First-principles data

Calculations on holes in HgZn3S4 [Pmn21] with r2SCAN+SOC yield a maximum PF/τ at 300 K with a Seebeck coefficient of at least 100 μV/K in magnitude of 8.6 ×10¹⁰ W/(m K² s).
With HSE06+SOC, we obtain for p-type carriers in stannite InZn2CuS4 a maximum power factor per unit relaxation time (PF/τ) at 300 K of 17 ×10¹⁰ W/(m K² s), a maximum power factor per unit relaxation time (PF/τ) at 600 K of 48 ×10¹⁰ W/(m K² s) and a maximum power factor per unit relaxation time (PF/τ) at 900 K of 74 ×10¹⁰ W/(m K² s).